crystal, space group, functional, remark, result
GaSc2BN4, Aem2, MACE-MPA-0 (machine-learned potential), -, unit cell volume (Z = 4) 352.0 Å³
WVO4, Pbcn, DFT-r2SCAN, not the ground state, cell volume (24 atoms) 252.7 Å³
YSeS, Cm, DFT-r2SCAN, -, unit cell volume (Z = 4) 297.6 Å³
Li2LaNb2O7, I4/mmm, DFT-r2SCAN, -, cell volume 287.0 Å³; number of atoms in the cell 24; volume per atom 11.96 Å³
YTi2Rh3, P4/mmm, PET-OMat-S (machine-learned potential), -, volume of the unit cell 100.3 Å³; number of formula units Z 1
Sr2Pd3, Cmce, DFT-PBEsol, -, conventional cell volume 453.9 Å³; number of formula units Z 4; volume per atom 22.70 Å³
Cu3AgHf2P4, Cm, PET-OMat-S (machine-learned potential), -, volume of the unit cell (Z = 2) 324.1 Å³
InV4Se8, F-43m, DFT-r2SCAN, -, cell volume V (Z = 4) 1160 Å³
ordered Cs0.5K0.5MgF3, Fm-3m, DFT-HSE06, -, unit cell volume (40 atoms) 559.2 Å³
HfZr2Ni4Ge4, Immm, r²SCAN+rVV10, -, unit cell volume (Z = 2) 324.5 Å³
PtMoO5, P21/c, r²SCAN+rVV10, -, volume of the unit cell (56 atoms) 645.1 Å³; volume per atom 11.52 Å³
cubic rubidium calcium fluoride, -, r²SCANh, -, volume of the conventional unit cell (Z = 1) 87.75 Å³
Hf2Ru4SnGe, P4/mmm, DFT-r2SCAN, -, unit-cell volume (8 atoms) 125.8 Å³
W2Se3Te, P3m1, PBE+D3(BJ), -, conventional cell volume 125.4 Å³; number of formula units Z 1
Sr4As2O, I4/mmm, r²SCANh, -, unit-cell volume 383.3 Å³; number of formula units Z 2
antiperovskite Ca3PbO, Pm-3m, revPBE+D3(BJ), -, conventional cell volume 110.4 Å³; number of formula units Z 1; volume per atom 22.08 Å³
ordered Sr0.25Ca0.75Mn2O4, Pm, r²SCAN+U, -, volume of the conventional unit cell (28 atoms) 309.7 Å³
V2MoMn, Pmma, r²SCAN+rVV10, -, volume of the conventional unit cell 103.4 Å³; number of atoms in the cell 8
Ba3Bi4O9, R32, MACE-MPA-0 (machine-learned potential), -, "volume of the unit cell (hexagonal axes, 48 atoms) 1025 Å³; volume per atom 21.36 Å³"
HfZr2SiC4, P3m1, DFT-r2SCAN, -, unit cell volume 118.6 Å³; number of formula units Z 1
CaCu2F8, I422, DFT-r2SCAN, -, unit cell volume 290.0 Å³; number of formula units Z 2
niobium(IV) carbide, P63/mmc, DFT-r2SCAN, -, volume of the conventional unit cell 137.3 Å³; number of atoms in the cell 12
BeZnSi2As4, C2, DFT-HSE06, -, cell volume V (32 atoms) 646.1 Å³
PdIBr, P212121, DFT-r2SCAN, -, volume of the unit cell 757.7 Å³; number of formula units Z 8